{"compound": "LaGa2", "space_group": "P6/mmm, no. 191", "method": "PBEsol", "unit cell volume [Å³]": 69.24, "number of atoms in the cell": 3, "volume per atom [Å³]": 23.08}
{"compound": "Sn2Re2SeTe7", "space_group": "P3m1", "method": "rVV10", "unit cell volume (12 atoms) [Å³]": 346.6}
{"compound": "Mg2SiTe4", "space_group": "I-42m, no. 121", "method": "PBEsol", "unit cell volume (Z = 2) [Å³]": 469.4, "volume per atom [Å³]": 33.53}
{"compound": "SiGe3", "space_group": "P3m1", "method": "GFN1-xTB (tight binding)", "unit cell volume [Å³]": 189.1, "number of formula units Z": 2}
{"compound": "PdPtNi6", "space_group": "P4/mmm, no. 123", "method": "PBEsol", "unit cell volume [Å³]": 92.83, "number of formula units Z": 1}
{"compound": "Rb3TeSe2", "space_group": "P-62m, no. 189", "method": "r²SCAN+rVV10", "unit cell volume (12 atoms) [Å³]": 493.3}
{"compound": "In4GaScN6", "space_group": "Pmm2, no. 25", "method": "PBEsol", "unit cell volume [Å³]": 174.4, "number of atoms in the cell": 12}
{"compound": "CoMoAs2", "space_group": "P63/mmc, no. 194", "method": "r²SCAN-L", "unit cell volume [Å³]": 120.5, "number of atoms in the cell": 8}
{"compound": "MgPdBe4", "space_group": "F-43m, no. 216", "method": "r2SCAN", "unit cell volume [Å³]": 247.4, "number of formula units Z": 4, "volume per atom [Å³]": 10.31}
{"compound": "rhombohedral KNbO3", "space_group": "R3m, no. 160", "method": "PET-OMAD-S (machine-learned potential)", "unit cell volume (hexagonal axes) [Å³]": 193.0, "number of atoms in the cell": 15}
{"compound": "PtCoNi2Si4", "space_group": "Pm, no. 6", "method": "PET-OMAD-S (machine-learned potential)", "unit cell volume [Å³]": 99.83, "number of formula units Z": 1, "volume per atom [Å³]": 12.48}
{"compound": "BaLaPt4", "space_group": "F-43m, no. 216", "method": "MACE-MPA-0 (machine-learned potential)", "unit cell volume (Z = 4) [Å³]": 507.5}
{"compound": "LaFeAsO", "space_group": "P4/nmm", "method": "r2SCAN", "unit cell volume [Å³]": 146.4, "number of atoms in the cell": 8, "volume per atom [Å³]": 18.30}
{"compound": "PbSnF6", "space_group": "R-3", "method": "r²SCAN+rVV10", "unit cell volume (hexagonal axes, 24 atoms) [Å³]": 315.1, "volume per atom [Å³]": 13.13}
{"compound": "RbIrAsO6", "space_group": "P312, no. 149", "method": "PBEsol", "remark": "doubtful", "unit cell volume [Å³]": 140.6, "number of atoms in the cell": 9, "volume per atom [Å³]": 15.63}
{"compound": "Bi2Te3", "space_group": "R-3m, no. 166", "method": "CHGNet 0.3.0+D3(BJ) (machine-learned potential)", "unit cell volume (hexagonal axes, 15 atoms) [Å³]": 502.6}
{"compound": "LaYO3", "space_group": "P-6m2, no. 187", "method": "PBEsol", "unit cell volume [Å³]": 101.3, "number of formula units Z": 1}
{"compound": "Sr2CaNP", "space_group": "Imma, no. 74", "method": "PBEsol", "unit cell volume [Å³]": 468.8, "number of atoms in the cell": 20}
{"compound": "Pb2ZnWO6", "space_group": "R-3, no. 148", "method": "HSE06", "unit cell volume (hexagonal axes, Z = 3) [Å³]": 383.7, "volume per atom [Å³]": 12.79}
{"compound": "Sn4S7Se", "space_group": "P3m1, no. 156", "method": "PBE+D3(BJ)", "unit cell volume (12 atoms) [Å³]": 274.7}
{"compound": "Mg2TaPt3", "space_group": "P4/mmm, no. 123", "method": "PBEsol", "unit cell volume [Å³]": 93.36, "number of atoms in the cell": 6}
{"compound": "TiNb2N3", "space_group": "Immm, no. 71", "method": "PBE", "unit cell volume [Å³]": 124.9, "number of atoms in the cell": 12}
{"compound": "TaNb9O", "space_group": "P4/mmm, no. 123", "method": "r2SCAN", "unit cell volume [Å³]": 185.5, "number of atoms in the cell": 11, "volume per atom [Å³]": 16.86}
{"compound": "FeCoAl2", "space_group": "I41/amd, no. 141", "method": "LDA", "unit cell volume (Z = 8) [Å³]": 352.3}